First-principles data

- K$_{2}$MnF$_{5}$·H$_{2}$O [P2$_{1}$/m]: r²SCAN+U bulk modulus 21 GPa